GaTi4Se8 (space group F-43m, cubic); r2SCAN; g(EF): 0.20 per eV per atom
CsKHgSe2 (space group I-4m2, tetragonal); PBEsol (remark: without LO-TO splitting); highest-frequency Γ mode without LO–TO splitting: 226 cm-1
Ti2ZrSnS8 (space group P2/m, monoclinic); GW (G0W0@r2SCAN); calculated bandgap energy: 1.08 eV
Tl2EuP4O12 (space group I-4, tetragonal); r2SCAN; cell volume per atom: 15.5 Å3/atom
ScPaTe4 (space group C2/m, monoclinic); r2SCAN+rVV10; density of states effective mass of holes: 1.2 m0; NV (300 K): 3.3e+19 per cm³; energy separation between the two highest valence bands: 0.31 eV
Na3RhTi2S6 (space group C2/m, monoclinic); r2SCAN; Js: 0.11 T
CaAgMnCl6 (space group P-31c, trigonal); r2SCAN+U; E_form: -1.59 eV/atom
La4Ag2Au3 (space group C2/m, monoclinic); r2SCAN; ρ × λ (worst axis): 26.7 ×10⁻¹⁶ Ω m²